When Sr4InSi3 in Pmm2 is calculated with r2SCAN, the colour CIELAB (L*) is 70, the colour CIELAB (a*) is -3, the colour CIELAB (b*) is -2 and the colour CIELAB (C*) is 3.

We ran r2SCAN on Co8Zn in I4/mmm and found that its colour CIELAB (L*) is 84, its colour CIELAB (a*) is 0.00, its colour CIELAB (b*) is 6 and its colour CIELAB (C*) is 6.

We ran r2SCAN on the Y-Mg-Ga compound YMgGa in P63/mmc and found that its colour CIELAB (L*) is 80, its colour CIELAB (a*) is 0.00, its colour CIELAB (b*) is -3 and its colour CIELAB (C*) is 3.

When the Sc-Ni-Pt-In compound Sc5Ni2PtIn2 in P4/mbm is calculated with r2SCAN, the colour CIELAB (L*) is 76, the colour CIELAB (a*) is 3, the colour CIELAB (b*) is -1 and the colour CIELAB (C*) is 3.

When the Mg-Ga compound Mg4Ga5 in C2/m is calculated with r2SCAN, the colour CIELAB (L*) is 90, the colour CIELAB (a*) is -1, the colour CIELAB (b*) is -2 and the colour CIELAB (C*) is 2.

We ran r2SCAN on the Sr-Ag-Au-Ga compound Sr2AgAu3Ga4 in P-4m2 and found that its colour CIELAB (L*) is 86, its colour CIELAB (a*) is -2, its colour CIELAB (b*) is 3 and its colour CIELAB (C*) is 4.

We ran r2SCAN on the Nb-Pd-Sn compound NbPdSn in P63/mmc and found that its colour CIELAB (L*) is 73, its colour CIELAB (a*) is -1, its colour CIELAB (b*) is -1 and its colour CIELAB (C*) is 2.

When the Hf-Co-Zn-Al compound HfCoZnAl in F-43m is calculated with r2SCAN, the colour CIELAB (L*) is 76, the colour CIELAB (a*) is -2, the colour CIELAB (b*) is 2 and the colour CIELAB (C*) is 3.

We ran r2SCAN on the Mg-Au-Ga-Bi compound MgAu7Ga2Bi2 in C2/m and found that its colour CIELAB (L*) is 91, its colour CIELAB (a*) is -1, its colour CIELAB (b*) is 4 and its colour CIELAB (C*) is 4.

When the Pd-Pt-Bi compound Pd5PtBi2 in Pbam is calculated with r2SCAN, the colour CIELAB (L*) is 85, the colour CIELAB (a*) is 0.00, the colour CIELAB (b*) is 3 and the colour CIELAB (C*) is 3.

We ran r2SCAN+rVV10 on CaLa2Te3 in Immm and found that its colour CIELAB (L*) is 43, its colour CIELAB (a*) is 13, its colour CIELAB (b*) is -8 and its colour CIELAB (C*) is 16.

When the barium palladium gold boride Ba2Pd6AuB in R-3m is calculated with r2SCAN, the colour CIELAB (L*) is 78, the colour CIELAB (a*) is 1, the colour CIELAB (b*) is 2 and the colour CIELAB (C*) is 2.

When Sr2Pt4Al5 in Fmmm is calculated with r2SCAN, the colour CIELAB (L*) is 79, the colour CIELAB (a*) is 0.00, the colour CIELAB (b*) is 0.00 and the colour CIELAB (C*) is 0.00.

When SbAsP2 in R3m is calculated with r2SCAN+rVV10, the colour CIELAB (L*) is 78, the colour CIELAB (a*) is -3, the colour CIELAB (b*) is 1 and the colour CIELAB (C*) is 3.

We ran r2SCAN on Ag5Zn in P-62m and found that its colour CIELAB (L*) is 97, its colour CIELAB (a*) is -1, its colour CIELAB (b*) is 2 and its colour CIELAB (C*) is 2.

When Sc6NiGe2 in P-62m is calculated with r2SCAN, the colour CIELAB (L*) is 71, the colour CIELAB (a*) is -4, the colour CIELAB (b*) is -4 and the colour CIELAB (C*) is 6.